Calculated properties

With HISS, we obtain for GaFe3Ge2 (space group No. 65) (remark: doubtful) a cell volume V (Z = 2) of 187.9 Å³.
Calculations on AlNb2TiC2 (space group No. 194) with r2SCAN yield a unit cell volume of 156.8 Å³ and a number of formula units Z of 2.